Calculated properties

- monoclinic CrTa2Te6 [C2/m]: r2SCAN+rVV10 DOS(EF) (with SOC) 0.34 per eV per atom
- W2B/β-Ga2O3(-201) Schottky contact: DFT (r2SCAN) interfacial energy 1.68 J/m2
- cubic Zr4Ni2N [Fd-3m]: DFT (r2SCAN) K0 155 GPa
- triclinic Y3CuO6 [P-1], Sc_Y (6-fold site), 1 out of 9: DFT-PBEsol lattice parameter a 3.496 Å, b-axis lattice constant 5.331 Å, unit-cell parameter c 6.827 Å, average nearest-neighbor distance at the 6-coordinate dopant site 2.131 Å, relative change in mean atomic volume -1.527 %
- tetragonal Ba2In5Al3 [P-4m2], (001) plane strained biaxially by +1.5%: DFT-PBEsol (remark: doubtful) average DOS within approximately ±0.2 eV of the Fermi level 0.343 states/eV per atom
- tetragonal Na5CuO4 [P4/nmm]: DFT (r2SCAN) formation enthalpy -1.27 eV per atom
- trigonal NaNiInCl6 [P-31c]: r2SCAN+U shortest Ni–Cl bond length 2.42 Å, shortest In–Cl bond length 2.53 Å, shortest Na–Cl bond length 2.83 Å
- PtIn6Ga2O8 [Fm-3m]: DFT (r2SCAN) K0 144 GPa
- orthorhombic Ba4In6O13 [Iba2]: DFT (r2SCAN) elastic stiffness constant C44 51.3 GPa, elastic stiffness constant C55 45.9 GPa, elastic stiffness constant C66 54.0 GPa
- tetragonal LaMgGeF [P4/nmm]: DFT (r2SCAN) K/μ 1.54, longitudinal wave velocity 5.17 km s⁻¹, S-wave velocity VS 3.05 km s⁻¹, mean sound velocity vm 3.38 km s⁻¹, Debye temperature (ΘD) 370 K, κL,min 0.85 W/(m·K)
- bixbyite Sc2O3, V_O-Al_Sc pair: hybrid DFT (HSE06) (remark: at or just beyond a band edge in HSE06) E(-1/-2) - E_VBM 5.71 eV, E_CBM - E(-1/-2) -0.01 eV
- Sr5Ga6O14 [P21/c], holes: HSE06 + SOC (remark: The holes are so heavy that they may hop rather than move in bands, which the calculation assumes) maximum S²σ/τ at 300 K 4.1 ×10¹⁰ W/(m K² s), maximum S²σ/τ at 600 K 3.7 ×10¹⁰ W/(m K² s), maximum S²σ/τ at 900 K 3.9 ×10¹⁰ W/(m K² s)